Simulation summary

Al$_{2}$Nb$_{2}$Ti$_{3}$ in R$\bar{3}$m by PET-OMat-S (machine-learned potential) → C$_{44}$ 50.44 GPa, Poisson's ratio (Voigt–Reuss–Hill average) 0.320, longitudinal sound speed in the polycrystalline material 5.963 km/s, shear sound speed (polycrystalline) 3.069 km/s, Debye temperature Θ$_{D}$ from the average sound velocity 396.8 K
SnLa$_{2}$CaO$_{6}$ in R3 by MACE-MPA-0 (machine-learned potential) → C$_{44}$ 51.60 GPa, Poisson's ratio (Voigt–Reuss–Hill average) 0.279, longitudinal sound speed in the polycrystalline material 5.342 km/s, shear sound speed (polycrystalline) 2.960 km/s, Debye temperature Θ$_{D}$ from the average sound velocity 396.1 K
MoCuNi2 in I4/mmm by PET-OMat-S (machine-learned potential) → C$_{44}$ 109.7 GPa, Poisson's ratio (Voigt–Reuss–Hill average) 0.364, longitudinal sound speed in the polycrystalline material 5.488 km/s, shear sound speed (polycrystalline) 2.539 km/s, Debye temperature Θ$_{D}$ from the average sound velocity 370.4 K
Pd$_{2}$AuMg in P4/mmm by EAM (force field) → C$_{44}$ 58.38 GPa, Poisson's ratio (Voigt–Reuss–Hill average) 0.394, longitudinal sound speed in the polycrystalline material 4.031 km/s, shear sound speed (polycrystalline) 1.687 km/s, Debye temperature Θ$_{D}$ from the average sound velocity 223.0 K